We ran DFT (r2SCAN) on BaSr11Al4O16F4 in P422 and found that its electron DOS mass m_de is 0.42 mₑ, its conduction band effective density of states N_c at 300 K is 6.9e+18 cm^-3, its energy difference between the first and second conduction bands is 0.46 eV, its hole effective mass is 2.2 mₑ, its density-of-states mass m_d* for holes is 4.0 mₑ and its effective density of states at the valence band edge at 300 K is 2e+20 cm^-3. When Mo₆S₈Sc in R-3, No. 148 is calculated with DFT (r2SCAN), the shear modulus is 38.9 GPa, the E is 103 GPa, the Poisson's coefficient ν is 0.32, the ρ is 5.47 g/cm^3, the hydrostatic bulk modulus is 88.9 GPa and the universal anisotropy is 4.0. We ran hybrid DFT (HSE06) on the XPS Ba 3d5/2 signal of Ba₄In₆O₁₃ in Iba2, No. 45 and found that its core-electron binding energy (CEBE) measured from the VB top is 774.05 eV. We ran DFT (r2SCAN) on Te₄Zr₅ in I4/m, No. 87 and found that its ħω_p,a is 2.5 eV and its plasma energy along the c axis is 2.4 eV. When the (100) facet of AlCo₂Si in Fm-3m, No. 225 (a half layer of AlSi termination above 2 Co) is calculated with DFT (r2SCAN), the surface relaxation Δz of the outer Al atoms (relative to the slab center, outward positive) is -0.09 Å and the surface relaxation Δz of the outer Si atoms (relative to the slab center, outward positive) is -0.22 Å. We ran r2SCAN+rVV10 shifted to the HSE06 gap on F₆Hg₃Se₂U in C2/m, No. 12 and found that its n(589 nm) at 12° from c is 2.08, its refractive index for 589 nm light polarised at an angle of 9° to the b-axis is 2.38 and its refractive index for 589 nm light polarised at an angle of 29° to the a-axis is 2.65. When the complex formed by zinc-site tin and oxygen-site fluorine in zinc oxide (ZnO) is calculated with DFT (r2SCAN), the charge-state transition level (+3/+1) referenced to the VBM is 0.47 eV. We ran DFT (r2SCAN) on strontium metaniobate (SrNb₂O₆) in P-31m, No. 162 and found that its average Bader volume of Sr is 17.8 Å^3, its average Bader volume of Nb is 8.9 Å^3 and its average Bader volume of O is 15.7 Å^3. We ran DFT (r2SCAN) on LaIr in Cmcm and found that its average Bader volume of La is 21.4 Å^3 and its average Bader volume of Ir is 26.6 Å^3. When AtNiO₆Tl in P312, No. 149 is calculated with r2SCAN+U, the reflectance at a wavelength of 450 nm is 22 %, the reflectance at a wavelength of 550 nm is 20 %, the reflectance at a wavelength of 633 nm is 20 % and the reflectance at a wavelength of 650 nm is 21 %. We ran Boltzmann equation in PET-MAD, on a structure that the potential relaxed and DFT didn't on Be₂N₂Zn in P-3m1, No. 164 (temperature: 300) and found that its mean LTC at 300 K (phonon Boltzmann equation, machine-learned force field) is 10.81 W/(m K), its highest principal lattice thermal conductivity at 300 K from the Peierls–Boltzmann equation with a machine-learned force field is 13.89 W/(m K), its Boltzmann-transport lattice thermal conductivity κ_l along the poorest-conducting direction at 300 K from a machine-learned force field is 4.66 W/(m K), its ratio of largest to smallest principal lattice thermal conductivity at 300 K from the phonon Boltzmann equation with a machine-learnt potential is 2.98, its directionally averaged lattice thermal conductivity κ_L of the isotopically pure crystal at 300 K from the phonon BTE with an ML potential is 10.98 W/(m K) and its avg. phonon linewidth/frequency (300 K, BTE, ML potential) is 2.17 %. We ran hybrid DFT (HSE06) on F-43m InP(110) on I-42d CuAlTe2(110) and found that its E_v(InP) - E_v(CuAlTe₂) is -0.52 eV. When RuV₂ in P-3m1, No. 164 is calculated with SOGGA11, the minimum optical phonon frequency ω_min at the Γ point (imaginary modes negative) is 204.5 cm⁻¹. We ran DFT (r2SCAN) on Ag₂Au₆Sb in Cmmm, No. 65 and found that its small-sphere absorption in water over the 400–700 nm range is 23 μm²/μm³ and its small-sphere absorption in water over the 700–1350 nm range is 2.1 μm²/μm³. We ran DFT (r2SCAN) on Pd₆TaW in Pmm2, No. 25 and found that its 5d-projected local density of states at the Fermi level per eV per tantalum atom is 0.59, its 5d-projected local density of states at the Fermi level per eV per tungsten atom is 1.43 and its 4d-projected local density of states at the Fermi level per eV per palladium atom is 0.25. We ran DFT (r2SCAN) on Ca₃HfRh₄ in P4/mmm, No. 123 and found that its unscreened intraband plasma energy is 4.89 eV, its lowest plasmon energy is 11.09 eV, its −Re(ε)/Im(ε) at a wavelength of 633 nm is 0.68, its solar absorptance at zero transmittance is 37 %, its visible light transmittance of a 10 nm film is 42 % and its width of the hyperbolic region is 0.00 eV. When Mg₅Zn in R32, No. 155 is calculated with DFT (r2SCAN), the formation energy is 0.01 eV per atom. When PtSn₂TaTe₈ in P3m1, No. 156 is calculated with vdW-DF2 (remark: doubtful: it includes the strain energy of another functional's geometry), the formation energy is -0.03 eV per atom. We ran DFT (r2SCAN) on LuCo6Ge6 in P6/mmm and found that its hydrostatic bulk modulus is 144 GPa. We ran r2SCAN + spin-orbit coupling on Cu₂MnSnTe₄ in I-42m, No. 121 and found that its MCA constant is 0.11 MJ/m³ and its magnetocrystalline anisotropy energy is 0.16 meV per magnetic atom. When amorphous La41Ti32Hf27 oxide is calculated with r2SCAN+rVV10 (remark: a learned potential made the glass; this method failed its lab check; its conductivities tend to be low), the κ at 300 K in the Allen-Feldman model is 0.773 W/(m K) and the thermal diffusivity a (T = 300 K) is 0.334 mm²/s. We ran hybrid DFT (HSE06) on the (100) surface of SrScAs in P4/nmm (14.9 Å film) (remark: doubtful: it includes the strain energy of another functional's geometry) and found that its surface formation energy is 0.78 J/m^2. When copper-site silver in Cu₄InTb in F-43m, No. 216 (1 in 16) is calculated with PBEsol+SOC, the DOS within ~0.4 eV of E_F is 1.107 states/eV per atom, the net spin magnetisation per cell is 23.71 μB, the maximum atom-resolved spin moment is 5.688 μB and the maximum absolute local orbital moment is 1.802 μB. We ran r2SCAN+rVV10 on Cd₂F₅H₄N in Pmmn, No. 59 and found that its bulk elastic modulus is 71 GPa. We ran r2SCAN+U on MgFe(CO3)2 in P-1 (at 300 K) and found that its lattice thermal conductivity along the a axis is 10 W/(m K), its κ_L,b is 9.8 W/(m K) and its c-axis lattice thermal conductivity is 9.3 W/(m K). We ran DFT (r2SCAN) on Ga₆ScTi₅ in C2/m, No. 12 and found that its V/N is 16.0 Å³/atom. When a-GeTeSe (atomic ratio Ge:Te:Se = 11:8:81) is calculated with r2SCAN+rVV10 (remark: a learned potential made the glass; this method failed its lab check; its conductivities tend to be low), the κ at 300 K in the Allen-Feldman model is 0.131 W/(m K) and the thermal diffusivity a (T = 300 K) is 0.103 mm²/s. We ran DFT (r2SCAN) on FeRu₅V₆ in Immm, No. 71 and found that its V/N is 13.3 Å³/atom. We ran hybrid DFT (HSE06) on Br₂HSc in P6₃/mmc, No. 194 and found that its calculated VBM–CBM gap is 3.65 eV. We ran r2SCAN with HSE06 band edges on Ba on Sr's site in Sr(NO3)2 in Pa-3 (in equilibrium with the phases into which the crystal would decompose) and found that its ΔH_f (E_F = E_VBM + E_g/2) is 0.23 eV. When GeO₆Ru₂ in P-31m, No. 162 (on the lattice of PbRu2O6) is calculated with SevenNet-l3i5 (machine-learned potential) (remark: without LO-TO splitting), the maximum zone-center phonon frequency (no LO-TO splitting) is 516 cm⁻¹. We ran DFT (r2SCAN) on CoFe₃Pd₂ in P4/mmm, No. 123 and found that its minimum optical phonon frequency ω_min at the Γ point (imaginary modes negative) is 85.80 cm⁻¹.